DFT results

derived from diffusion Monte Carlo on cohesion (with LDA's fixed nodes) and from the RPA on formation and cohesion (on r2SCAN's orbitals) run on C4H4N2 [Pnnm] finished: shortfall of the RPA's cohesive energy = 0.29 eV per atom